{"formula": "Sn3GeC2", "sg": "No. 119", "xc": "r2SCAN meta-GGA", "electronic density of states near the Fermi level (within about 0.4 eV) [states/eV per atom]": 0.090, "maximum phonon frequency at Γ (simulation cell) [cm-1]": 554.6}
{"formula": "C22H28Cl6O9", "sg": "R3m", "xc": "r2SCAN+rVV10", "energy above the convex hull [meV/atom]": 286, "cohesive energy per atom [eV atom⁻¹]": 4.46, "ρ_calc [g cm⁻³]": 1.64}